1. Mn1 O3 Sr1 Tl1 (space group Cmce, no. 64): PBE+U unit cell volume (Z = 8) 813.6 Å³, volume per atom 16.95 Å³
2. Co1 Hg2 Ni1 (space group P4/mmm, no. 123): PET-OMat-S (machine-learned potential) (remark: not the ground state) unit cell volume 62.80 Å³, number of atoms in the cell 4
3. Pt2Pd2Hg (space group Immm): HSE unit cell volume (10 atoms) 159.7 Å³, volume per atom 15.97 Å³
4. α-lithium aluminium oxide (space group R-3m, no. 166): rigid-ion Morse (force field) unit cell volume (hexagonal axes) 95.33 Å³, number of formula units Z 3, volume per atom 7.944 Å³
5. Al1 Re2 (space group I4/mmm, no. 139): r2SCAN+rVV10 unit cell volume 84.60 Å³, number of formula units Z 2
6. Br4 Mn1 W1 (space group P1, no. 1): r2SCAN+U+rVV10 unit cell volume (12 atoms) 361.0 Å³
7. O5 Sc6 (space group C2/m, no. 12): r²SCAN unit cell volume 266.0 Å³, number of formula units Z 2
8. Hf1 Ni6 Ta1 (space group P-6m2, no. 187): GGA-PBEsol unit cell volume (Z = 1) 97.14 Å³
9. neodymium(III) nitride (space group Fm-3m, no. 225): r²SCAN unit cell volume (Z = 4) 137.1 Å³
10. O1 Sc2 Zr1 (space group Cmmm, no. 65): HSE unit cell volume (8 atoms) 141.4 Å³
11. Cr3 W1 (space group Fm-3m, no. 225): r²SCAN unit cell volume 213.9 Å³, number of formula units Z 4
12. Ge2 Si1 (space group Cmc21, no. 36): GGA-PBEsol unit cell volume (24 atoms) 525.1 Å³